DFT results

| formula | space group | case | functional | remark | result | lab value |
|---|---|---|---|---|---|---|
| KCd2F5 | Immm | - | r²SCAN | - | formation enthalpy -2.60 eV per atom | - |
| rocksalt UN | - | - | rVV10 | - | spin contribution to the U magnetic moment 1.12 μB | ordered moment 0.75 μB (for U) |
| C54-TiSi2 | - | - | BEEF-vdW | - | orientation-averaged shear modulus G 115 GPa; tensile modulus (isotropic) 274 GPa; Poisson's ratio (polycrystalline average) 0.189; elastic stiffness c11 323 GPa; elastic stiffness c12 29.0 GPa; elastic stiffness c13 83.3 GPa | shear modulus 115 GPa, Young's modulus 255.6 GPa (orthorhombic), Poisson's ratio 0.24 |
| Im-3m Na(110) on F-43m TiPtSn(110) | - | - | r²SCAN+rVV10 with HSE06 band edges | this method failed a lab check: a barrier's change between two metals on one substrate | φ_Bn 0.892 eV; φ_Bp 0.314 eV | - |
| zirconium bismuth phosphide (Zr2BiP) | #194 | - | r²SCAN | metallic, and in good metals electrons carry most of the heat | B/G 1.68; speed of sound (longitudinal) 5.04 km s⁻¹; v_t 2.90 km s⁻¹; v_m 3.22 km s⁻¹; characteristic Debye temperature Θ 342 K; theoretical minimum κ_L 0.77 W/(m K) | - |
| calcium ruthenium phosphide (CaRu2P2) | #139 | - | r²SCAN | metallic, and in good metals electrons carry most of the heat | κ_el at 300 K from the Wiedemann–Franz relation 38 W/(m K); B/G 1.27; speed of sound (longitudinal) 5.84 km s⁻¹; v_t 3.62 km s⁻¹; v_m 3.99 km s⁻¹; characteristic Debye temperature Θ 470 K; theoretical minimum κ_L 1.1 W/(m K) | - |
| SbSiSe3 | R-3 | electrons | r²SCAN with spin–orbit coupling | The undoped crystal's own electrons and holes change the coefficient by 10 μV/K or more up to 10¹⁸ per cm³ at 900 K, and the second set's often at heavier doping and lower temperature too. Those values hang on the gap, and on giving electrons and holes the same relaxation time. r2SCAN usually makes a gap too narrow. HSE06 gives these bands a gap of 0.89 eV | maximum PF/τ at 300 K with a Seebeck coefficient of at least 100 μV/K in magnitude 2.0 ×10¹⁰ W/(m K² s) | - |
| Hf3Zr3AlSb2 | P-62m | - | r²SCAN | - | shear modulus of elasticity 62.8 GPa; E 160 GPa; Poisson ratio 0.27; ρ_calc 9.14 g/cm³; hydrostatic bulk modulus 116 GPa; universal anisotropic index 0.24 | - |